DFT results

Task: estimate the r²SCAN, harmonic, at constant volume result for WMo (Fd-3m).
Answer: lattice specific heat at 298 K in the harmonic approximation (r2SCAN) 46.6 J/(mol K)